Calculated properties

We ran r2SCAN on YAu₂Si₂ in #139 and found that its elastic compliance sum S11 + S12 at 0 K is 6.91 1/TPa, its S13 at 0 K is -3.59 1/TPa and its S33 at 0 K is 8.68 1/TPa.

When SrGaTcO₅ in #15 is calculated with HSE06, the calculated E_gap is 1.3 eV.